Calculations on Li2MnVF6 (space group R3) with HSE06 yield a maximum magnitude of the atomic-sphere moment μ(Mn) of 4.24 Bohr magnetons and a maximum magnitude of the atomic-sphere moment μ(V) of 2.28 Bohr magnetons.

Calculations on K4Cr2O7 (space group C2) with HSE06 yield a maximum magnitude of the atomic-sphere moment μ(Cr) of 0.75 Bohr magnetons.

With HSE06, we obtain for Na3Cr2MoO6 (space group C2/m) a maximum magnitude of the atomic-sphere moment μ(Cr) of 2.47 Bohr magnetons and a maximum magnitude of the atomic-sphere moment μ(Mo) of 1.67 Bohr magnetons.

Calculations on Ti3Te2Se2 (space group C2/m) with HSE06 yield a maximum magnitude of the atomic-sphere moment μ(Ti) of 1.21 Bohr magnetons.

Calculations on AgCuIrO4 (space group Imma) with HSE06 yield a maximum magnitude of the atomic-sphere moment μ(Ir) of 0.83 Bohr magnetons, a maximum magnitude of the atomic-sphere moment μ(Cu) of 0.66 Bohr magnetons and a maximum magnitude of the atomic-sphere moment μ(O) of 0.17 Bohr magnetons.

Calculations on C8H16Br2CuN8O2 (space group P21/c) with HSE06 yield a maximum magnitude of the atomic-sphere moment μ(Cu) of 0.65 Bohr magnetons.

With HSE06, we obtain for Y5S4 (space group R-3m) a maximum magnitude of the atomic-sphere moment μ(Y) of 0.12 Bohr magnetons.

With HSE06, we obtain for Rb2PaCl4F2 (space group C2/m) a maximum magnitude of the atomic-sphere moment μ(Pa) of 0.76 Bohr magnetons.

With HSE06, we obtain for quadruple perovskite PrMn7O12 (space group R-3) (remark: 4f moments left out) a maximum magnitude of the atomic-sphere moment μ(Mn) of 3.57 Bohr magnetons.

Calculations on NaHgCdF6 (space group Pc) with HSE06 yield a maximum magnitude of the atomic-sphere moment μ(Hg) of 0.34 Bohr magnetons and a maximum magnitude of the atomic-sphere moment μ(F) of 0.17 Bohr magnetons.

With HSE06, we obtain for Ba2Bi (space group P4/nmm) a maximum magnitude of the atomic-sphere moment μ(Ba) of 0.25 Bohr magnetons.

Calculations on Ba4CoRe2O12 (space group R-3m) with HSE06 yield a maximum magnitude of the atomic-sphere moment μ(Co) of 2.67 Bohr magnetons.

Calculations on MgCrV(PO4)2(OH)2 (space group P-1) with HSE06 yield a maximum magnitude of the atomic-sphere moment μ(Cr) of 2.47 Bohr magnetons and a maximum magnitude of the atomic-sphere moment μ(V) of 1.56 Bohr magnetons.

With HSE06, we obtain for RbLiIrCl6 (space group P312) a maximum magnitude of the atomic-sphere moment μ(Ir) of 0.59 Bohr magnetons.

Calculations on Li3MnCl6 (space group P21/c) with HSE06 yield a maximum magnitude of the atomic-sphere moment μ(Mn) of 3.75 Bohr magnetons.

Calculations on Mg3V5O4(BO3)4 (space group P1) with HSE06 yield a maximum magnitude of the atomic-sphere moment μ(V) of 2.03 Bohr magnetons.

With HSE06, we obtain for YInVCl6 (space group P-31c) a maximum magnitude of the atomic-sphere moment μ(V) of 2.50 Bohr magnetons.

With HSE06, we obtain for Sr2FeHfO6 (space group P4/mmm) a maximum magnitude of the atomic-sphere moment μ(Fe) of 3.46 Bohr magnetons.

Calculations on CuHF3 (space group P21/c) with HSE06 yield a maximum magnitude of the atomic-sphere moment μ(Cu) of 0.82 Bohr magnetons.

Calculations on LuNiO3 (lutetium nickelate) (space group Imma) with HSE06 yield a maximum magnitude of the atomic-sphere moment μ(Ni) of 1.14 Bohr magnetons. When LuNiO3 (monoclinic P21/n, P21/c) is measured, the ordered moment is 0.7 μB (for Ni, smaller-moment Ni site, charge-ordered).

Calculations on Rb2ReO2F4 (space group C2/m) with HSE06 yield a maximum magnitude of the atomic-sphere moment μ(Re) of 0.44 Bohr magnetons.

Calculations on Co5RhO8 (space group R-3m) with HSE06 yield a maximum magnitude of the atomic-sphere moment μ(Co) of 2.49 Bohr magnetons.

With HSE06, we obtain for Fr4MnSb2Cl12 (space group R-3m) a maximum magnitude of the atomic-sphere moment μ(Mn) of 4.47 Bohr magnetons.

With HSE06, we obtain for Sr5Fe4WO15 (space group C2/m) a maximum magnitude of the atomic-sphere moment μ(Fe) of 3.92 Bohr magnetons.